[DFT-r2SCAN] Cd2AuGaO4 in P-3m1, no. 164: density = 8.23 g/cm³, cohesive energy = 3.57 eV/atom, states at Fermi level = 0.161 per eV per atom
[DFT-HSE06] NaLiCl2 in P4/mmm (remark: doubtful: it includes the strain energy of another functional's geometry): energy of mixing from LiCl and NaCl in the Fm-3m structure = 37.18 meV/atom
[DFT-HSE06] Li2CeS3 in Cmmm, no. 65: computed least direct gap = 2.11 eV
[DFT-PBEsol] AlSb in F-43m, no. 216, 8 GPa: Poisson's ratio (Hill average) = 0.353, longitudinal speed of sound in a polycrystal = 5.105 km/s, transverse speed of sound in a polycrystal = 2.433 km/s, elastic Debye temperature = 275.1 K [measured: AlSb (F-43m) at ambient pressure: Poisson's ratio 0.26 (polycrystal, 298 K), longitudinal speed of sound 4.85 km/s (298 K), transverse speed of sound 2.84 km/s; AlSb (zincblende, F-43m) at ambient pressure: Debye temperature 292 K (300 K)]
[optB86b-vdW] Zn2P2S6 in C2/m, no. 12: formation energy = -0.45 eV/atom
[DFT (LDA)] ilmenite-type MgSnO3 in R-3, (0001) surface, 14.1 Å film: surface electron affinity = 3.16 eV
[DFT-PBEsol] MoRuCo2 in P4/mmm, no. 123: lowest optical phonon at the zone centre (negative if imaginary) = 147.9 cm⁻¹, resistivity from phonons at 300 K (in the basal plane) = 14.64 μΩ cm, resistivity from phonons at 300 K (along c) = 9.471 μΩ cm, electron-phonon coupling constant λ = 0.283, electrons' mean free path at 300 K = 8.683 nm
[PET-OMat-S (machine-learned potential)] Pr2TaSbTe2 in P-4m2, no. 115, (1+1) SL (remark: doubtful: it relaxed to a cell whose proportions differ from the given one's by over 8%): elastic Debye temperature = 186.9 K
[r2SCAN+U] CaNiO3 in P-1, no. 2: magnetic moment = 0.00 μB/atom
[DFT-HSE06] calcite-type GaBO3: computed least direct gap = 6.21 eV
[DFT-PBEsol] half-Heusler TiNiSi: bulk modulus = 171 GPa
[DFT-r2SCAN] SrIr2Ga2 in I4/mmm, no. 139: volume = 19.1 Å³/atom
[DFT-PBEsol] cubic Rb2S: Poisson's ratio (Hill average) = 0.302, longitudinal speed of sound in a polycrystal = 3.082 km/s, transverse speed of sound in a polycrystal = 1.641 km/s, elastic Debye temperature = 162.9 K
[DFT-r2SCAN] Sc4N2S3 in C2/m, no. 12: density = 3.22 g/cm³, energy above competing phases = 43 meV/atom, cohesive energy = 5.99 eV/atom
[DFT-PBE] Ce2Hf4W9Re3 in P-3m1, no. 164: density = 15.75 g/cm³, energy above competing phases = 80 meV/atom, cohesive energy = 7.50 eV/atom, states at Fermi level = 0.78 per eV per atom
[DFT-r2SCAN] CuAlSi2P4 in I-4, no. 82, temperature: 300: lattice thermal conductivity in its best direction at 300 K by the Boltzmann equation in r2SCAN = 32.54 W/(m K), lattice thermal conductivity in its worst direction at 300 K by the Boltzmann equation in r2SCAN = 29.88 W/(m K), ratio of the best direction's lattice thermal conductivity to the worst's at 300 K by the Boltzmann equation in r2SCAN = 1.09, mean lattice thermal conductivity with one isotope of each element at 300 K by the Boltzmann equation in r2SCAN = 32.03 W/(m K), mean width of the phonons, as a share of their frequency, at 300 K by the Boltzmann equation in r2SCAN = 0.6 %, share of the lattice thermal conductivity that is tunnelling between modes at 300 K by the Boltzmann equation in r2SCAN = 0.0 %
[DFT-r2SCAN] TiV2Ni4Pt3 in C2/m, no. 12: density = 12.47 g/cm³, cohesive energy = 5.45 eV/atom, states at Fermi level = 0.63 per eV per atom
[r2SCAN+rVV10] InAl3As4 in P-43m, no. 215: density = 4.30 g/cm³, energy above competing phases = 10 meV/atom, cohesive energy = 3.80 eV/atom
[DFT-PBEsol] YGaN2 in P3m1: computed band gap = 0.93 eV
[DFT-r2SCAN] MgIr in Pm-3m, no. 221: magnetic moment = 0.00 μB/atom
[DFT-r2SCAN] KScF4 in Cmcm, no. 63: computed least direct gap = 6.74 eV
[G0W0 from r2SCAN] SrBrO2(ClO2) in Cm, no. 8: least direct gap by G0W0 from r2SCAN = 4.65 eV, excess of the least direct gap over the band gap by G0W0 from r2SCAN = 0.08 eV
[DFT-HSE06] CaCu2S2 in P-3m1: magnetic moment = 0.00 μB/atom
[DFT-r2SCAN] SrLaNi4As2P2 in P4/mmm, no. 123: formation energy = -0.89 eV/atom
[DFT-PBEsol] Ir2CuAl in P4/mmm: elastic Debye temperature = 376.9 K
[DFT-r2SCAN] PbMo6S8 Chevrel phase (remark: the magnetic order is undecided): magnetic moment = 0.11 μB/atom
[DFT-r2SCAN] TiRuAs in P-62m, no. 189: density = 8.31 g/cm³, cohesive energy = 5.39 eV/atom, states at Fermi level = 0.95 per eV per atom
[HSEsol] Rb3PS4 in Pnma, no. 62: computed band gap = 4.03 eV
[DFT-r2SCAN] SrBeH4 in I4_1/amd, no. 141: formation energy = -0.46 eV/atom
[r2SCAN+U] KCrF6 in R-3: density = 3.09 g/cm³, energy above competing phases = -57 meV/atom
[DFT-r2SCAN] Gd6Hg2N in P4/mmm, no. 123: largest atomic moment = 7.60 μB, magnetisation = 2.35 T, size of the spin polarisation at Fermi level = 34 %, lead of parallel spins over the best other order = 0.0 meV per magnetic atom
[r2SCAN+U+rVV10] GaMoI2Br4 in Pmma, no. 51: density = 4.77 g/cm³, energy above competing phases = 83 meV/atom